{"formula": "PbSeS", "sg": "Pmn2_1", "xc": "AM05", "volume of the unit cell (Z = 2) [Å³]": 177.4}
{"formula": "RbCuVN2", "sg": "P-4m2", "xc": "DFT (PBE)", "volume of the unit cell [Å³]": 82.57, "number of atoms in the cell": 5}
{"formula": "CuPdAs", "sg": "P4/nmm", "xc": "PET-MAD-S 1.6 (machine-learned potential)", "volume of the unit cell (Z = 2) [Å³]": 89.42, "volume per atom [Å³]": 14.90}
{"formula": "CoRuPt2Ni3", "sg": "Imm2", "xc": "r2SCAN meta-GGA", "volume of the unit cell (14 atoms) [Å³]": 176.9, "volume per atom [Å³]": 12.63}
{"formula": "Pb8S3SeTe4", "sg": "R-3m", "xc": "rev-vdW-DF2", "volume of the unit cell (hexagonal axes) [Å³]": 1536, "number of formula units Z": 3}
{"formula": "aluminum antimonide (AlSb)", "xc": "r²SCAN+D3(BJ)", "volume of the unit cell [Å³]": 233.0, "number of atoms in the cell": 8}
{"formula": "ordered Ge0.125Si0.875C", "sg": "R3m", "xc": "DFT (PBE)", "volume of the unit cell (hexagonal axes) [Å³]": 513.8, "number of atoms in the cell": 48}
{"formula": "thortveitite-type Mn2P2O7", "sg": "C2/m", "xc": "revPBE+D3", "remark": "D3 may have made this false", "volume of the unit cell [Å³]": 253.9, "number of atoms in the cell": 22, "volume per atom [Å³]": 11.54}
{"formula": "PtCuSbS2", "sg": "Cmc21", "xc": "PET-OMat-S (machine-learned potential)", "volume of the unit cell [Å³]": 389.6, "number of atoms in the cell": 20}
{"formula": "SnBiSbTe4", "sg": "R3m", "xc": "rev-vdW-DF2", "volume of the unit cell (hexagonal axes, Z = 3) [Å³]": 700.4, "volume per atom [Å³]": 33.35}
{"formula": "HfTiGe", "sg": "I4/mmm", "xc": "SevenNet-l3i5 (machine-learned potential)", "volume of the unit cell [Å³]": 214.5, "number of atoms in the cell": 12}
{"formula": "TiCu3O4", "sg": "P2/m", "xc": "r2SCAN meta-GGA", "volume of the unit cell (Z = 1) [Å³]": 91.91, "volume per atom [Å³]": 11.49}